Calculated properties

crystal; space group; system; theory; remark; result; measured
Be₃Zr; Pmmn; -; the RPA on formation and cohesion (on r2SCAN's orbitals); -; cohesive energy by the RPA 4.07 eV per atom; -
Sr2SnGeTe4; P2/m; -; HSE06; -; calculated band gap 1.69 eV; -
LaMoO₆Sr₂; C2/m; -; r2SCAN+U; -; net magnetic moment 0.00 μB/atom; -
Pb2ZnO2Cl2; C2/m; sheet, 1 layer; r2SCAN+rVV10; -; cleavage energy 0.40 J/m2; -
Y2Cu2O2SeS; P4mm; holes; HSE06 + SOC; -; "highest power factor over relaxation time (300 K) 13 ×10¹⁰ W/(m K² s); highest power factor over relaxation time (600 K) 34 ×10¹⁰ W/(m K² s); highest power factor over relaxation time (900 K) 51 ×10¹⁰ W/(m K² s)"; -
BaNi₄Sn₁₂; Im3̄; -; r2SCAN; -; volume 23.3 Å³/atom; -
LaO₆U₂; P2₁; -; r2SCAN+U; -; "energy above hull 10 meV/atom; density 9.38 g/cm³"; -
akimotoite (MgO₃Si); -; -; r2SCANh; -; formation energy -2.99 eV/atom; formation enthalpy = -1490 kJ/mol, or -3.0875 eV/atom (ilmenite, 298 K)
Ca₄P₂Te; I4̄2d; -; r2SCAN; signs depend on the cell's orientation; second-harmonic coefficient (d14) 5.06 pm/V; -
Au₂PdSn; I4̄m2; -; r2SCAN; -; formation energy -0.17 eV/atom; -
GaPd₅Sc₆; Cmmm; -; r2SCAN; -; "electrons per atom (filled shells, Ga 4p) 2.8; band centre from the Fermi level (filled shells, Ga 4p) -2.43 eV"; -
C₂₀H₁₀Br₂O₅; Cc; -; r2SCAN+rVV10; -; formation energy -0.06 eV/atom; -
KNdS₂; R3̄m; Nd vacancy; r2SCAN+rVV10 with HSE06 band edges; "further charges may be stable; 4f levels left out"; "transition level above valence band (+3/+1) 0.54 eV; transition level below conduction band (+3/+1) 2.59 eV; transition level above valence band (+1/-2) 1.25 eV; transition level below conduction band (+1/-2) 1.88 eV; transition level above valence band (-2/-3) 1.55 eV; transition level below conduction band (-2/-3) 1.57 eV"; -
film of Pd(001) on Ca-terminated orthorhombic perovskite-type CaSnO₃(010); -; -; r2SCAN+rVV10 with HSE06 band edges; -; electron barrier 1.18 eV; -
Ca6Sn2NH; Fm-3m; -; r2SCAN; -; "electron density of states mass 0.44 m_e; effective density of conduction states at 300 K 7.3e+18 per cm³; distance to the next conduction band 0.00 eV; hole mass 0.35 m_e; hole density of states mass 1.9 m_e; effective density of valence states at 300 K 6.6e+19 per cm³"; -
AuCr₄Se₈; F4̄3m; -; r2SCAN; -; "magnetisation 0.43 T; spin polarisation at Fermi level 25 %"; -
Ibam SiSe2(110) on I-42d CdGeAs2(100); -; -; r2SCAN+rVV10 with HSE06 band edges; -; "valence offset (film less substrate) -1.76 eV; conduction offset (film less substrate) 0.44 eV"; -
alpha-PtO2; P-3m1; -; r2SCAN + SOC; -; undoped Seebeck coefficient (900 K) -446 μV/K; -
TiNiRuPt; Pmmm; -; r2SCAN; -; volume 13.5 Å³/atom; -
N₂OSrW; P1; substitutional C on the O site, Wyck. 1a, frac. coords. 0.25 0.75 0.27; r2SCAN with HSE06 band edges; -; transition level above valence band (+4/+3) 0.93 eV; -
MoNb₅; Cmmm; under uniaxial strain of -2.4% in the [010] direction; PBEsol; without LO-TO splitting; highest zone-center phonon frequency 239 cm-1; -
Cs2AuBr; R3m; -; PBEsol; -; lowest optical phonon at the zone centre (negative if imaginary) 41.93 cm⁻¹; -
VSbF5; C2/c; -; r2SCAN+U; has imaginary modes; "most imaginary phonon frequency -33 cm-1; highest phonon frequency 576 cm-1; highest longitudinal phonon frequency at gamma 576 cm-1"; -
CoO₄Zn₂; P4₁22; -; r2SCAN+U; -; hole mass (in the ab plane) 1.3 m_e; -